First-principles data

Within harmonic phonons (r2SCAN, with PBEsol+U's Born charges), VSnO$_4$ (space group No. 65) (element: V) is found to have a ratio of the lowest phonon gap's upper edge to its lower (1 if there is no gap) by r2SCAN of 1, a zero-point energy by r2SCAN of 72.6 meV per atom, a vibrational entropy at 298 K by r2SCAN of 99.6 J/(mol K), a harmonic heat capacity at 298 K by r2SCAN of 109.8 J/(mol K), a mean frequency of V's vibrations by r2SCAN of 291 cm⁻¹ and a mean force constant of V by r2SCAN of 309 N/m. Within PBEsol+DMFT, Al$_4$Fe (space group No. 87) is found to have an electronic heat capacity coefficient γ of 7.495 mJ/(mol K²). Within DFT (r2SCAN), CoMn$_3$Hf$_4$ (space group No. 10) is found to have an energy above hull of 111 meV/atom, a cohesive energy of 5.08 eV/atom, a states at Fermi level of 0.73 per eV per atom, an unenhanced Sommerfeld coefficient of 13.84 mJ/(mol K²), a density of 11.25 g/cm³ and a formation energy with spin-orbit coupling of -0.108 eV/atom. Within DFT (r2SCAN), IrRhV$_2$ (space group No. 65) is found to have an energy above hull of 21 meV/atom, a cohesive energy of 5.99 eV/atom, a states at Fermi level of 0.59 per eV per atom, an unenhanced Sommerfeld coefficient of 5.52 mJ/(mol K²), a density of 12.11 g/cm³ and a formation energy with spin-orbit coupling of -0.508 eV/atom. Within PBEsol+DMFT, full-Heusler HfNi2Sn (space group Fm-3m) is found to have an electronic heat capacity coefficient γ of 5.056 mJ/(mol K²). When it is measured, the Sommerfeld coefficient is 6.36 mJ/(mol K²) (Heusler). Within DFT (r2SCAN), the AgAl-based alloy with site fractions of 2/10 Zn on the Ag sublattice and 2/10 Sb on the Al sublattice (remark: it fails the test of stability) is found to have a volume change on forming from the elements of -1.53 %, a heat of formation of 0.0627 eV/atom and an energy above competing phases of 0.13 eV/atom. Within DFT (r2SCAN), PdZrLi (space group No. 129) is found to have an energy above hull of 0.0 meV/atom, a cohesive energy of 4.26 eV/atom, a states at Fermi level of 0.38 per eV per atom, an unenhanced Sommerfeld coefficient of 2.70 mJ/(mol K²) and a density of 6.46 g/cm³. Within DFT (r2SCAN), Al$_6$Zn$_2$Ca (space group No. 123) is found to have an energy above hull of 44 meV/atom, a cohesive energy of 3.10 eV/atom, a states at Fermi level of 0.40 per eV per atom, an unenhanced Sommerfeld coefficient of 8.55 mJ/(mol K²) and a density of 3.47 g/cm³. Within PBEsol, quasi-harmonic to first order, at constant pressure, with the electrons' part, if any, Na5Sr6Mg7 (space group P-3m1) is found to have a heat capacity at constant pressure at 300 K by PBEsol of 463 J/(mol K). MnIrV (space group No. 194) was studied in PBEsol+DMFT, where its electronic heat capacity coefficient γ equals 10.200 mJ/(mol K²). Within r2SCAN+rVV10, TiCrSe$_4$ (space group No. 10) is found to have an energy above hull of 35 meV/atom, a cohesive energy of 4.21 eV/atom, a states at Fermi level of 0.36 per eV per atom, an unenhanced Sommerfeld coefficient of 5.10 mJ/(mol K²) and a density of 5.29 g/cm³. Within r2SCAN+rVV10, Ge$_{0.28}$As$_{0.36}$S$_{0.36}$ glass (remark: a learned potential made the glass) is found to have a vibrational entropy at 300 K of 4.03 k_B per atom and a zero-point energy of 35.6 meV/atom. PtPd$_4$Sr$_2$Sb$_3$ (space group No. 115) was studied in DFT (r2SCAN), where its energy above hull equals 68 meV/atom, its cohesive energy equals 4.08 eV/atom, its states at Fermi level equals 0.52 per eV per atom, its unenhanced Sommerfeld coefficient equals 12.3 mJ/(mol K²), its density equals 8.65 g/cm³ and its formation energy with spin-orbit coupling equals -0.738 eV/atom. Within DFT (r2SCAN), Fe$_2$LaPN (space group No. 63) is found to have an energy above hull of 7 meV/atom, a cohesive energy of 5.20 eV/atom, a states at Fermi level of 0.44 per eV per atom, an unenhanced Sommerfeld coefficient of 5.25 mJ/(mol K²) and a density of 6.77 g/cm³. Within DFT (r2SCAN), Co2Ni3As2 (space group Ibam) is found to have an energy above hull of 110 meV/atom, a cohesive energy of 4.27 eV/atom, a states at Fermi level of 0.54 per eV per atom, an unenhanced Sommerfeld coefficient of 8.96 mJ/(mol K²) and a density of 9.07 g/cm³. Within DFT (r2SCAN), Ca$_3$TeO$_6$ (tricalcium tellurate) (space group No. 148) is found to have an isochoric heat capacity (50 K) of 19 J/(mol K), an isochoric heat capacity (100 K) of 71 J/(mol K), an isochoric heat capacity (200 K) of 151 J/(mol K), an isochoric heat capacity (298 K) of 192 J/(mol K), an isochoric heat capacity (600 K) of 232 J/(mol K) and an isochoric heat capacity (1000 K) of 243 J/(mol K).